According to r²SCAN with HSE06 band edges, Nb2Se3 on Si(111) (remark: this method failed its lab check) has an electron barrier of 0.69 eV and a hole barrier of 0.43 eV. According to r²SCAN+rVV10, dimer-phase Cs₃Sb₂I₉ has a field gradient Vzz (Sb) of -3.65 ×10²¹ V/m², a field gradient's asymmetry (Sb) of 0.00, a quadrupole coupling size (Sb) of 47.9 MHz and a highest NQR line (Sb) of 14.4 MHz. According to r2SCAN meta-GGA, Mg₅Au₄Zn₄ in I4/m, #87 has an energy of formation of -0.39 eV per atom. At the r2SCAN meta-GGA level, Li₃La₃InSi₂ in P6̄2m, #189 shows a nearest neighbours (Li–In) of 2.93 Å, a nearest neighbours (Li–Si) of 2.93 Å and a nearest neighbours (La–Si) of 3.16 Å. According to r2SCAN meta-GGA, La₂CuN₂ in I4/mmm, #139 has a states at the Fermi level per eV per atom of its element (La 5d) of 0.46, a states at the Fermi level per eV per atom of its element (La 4f) of 0.081, a states at the Fermi level per eV per atom of its element (Cu 3d) of 0.061 and a states at the Fermi level per eV per atom of its element (N 2p) of 0.067. According to r²SCAN+rVV10, FeCoRhSbAs₄ in Cmc2₁, #36 has a density of 7.79 g/cm³, an energy above competing phases of 123 meV/atom, a cohesive energy of 4.09 eV/atom and a states at Fermi level of 0.35 per eV per atom. At the r2SCAN meta-GGA level, Hf₃O₃N₂ in Cm, #8 (remark: signs depend on the cell's orientation) shows an ions' part of the Pockels coefficient (r23) of 1.52 pm/V, an ions' part of the Pockels coefficient (r53) of -0.97 pm/V, an ions' part of the Pockels coefficient (r11) of 0.82 pm/V, an ions' part of the Pockels coefficient (r31) of -0.40 pm/V, an ions' part of the Pockels coefficient (r42) of 0.63 pm/V and an ions' part of the Pockels coefficient (r62) of 0.59 pm/V. At the r²SCAN+rVV10 shifted to the HSE06 gap level, KLaS₄ in P4/nbm, #125 shows a refractive index at long wavelengths of 2.29, an electronic permittivity of 5.26, a refractive index at 589 nm of 2.42, a birefringence at long wavelengths of 0.306, a birefringence at 589 nm of 0.360 and an onset of direct absorption at 1 per μm of 3.16 eV.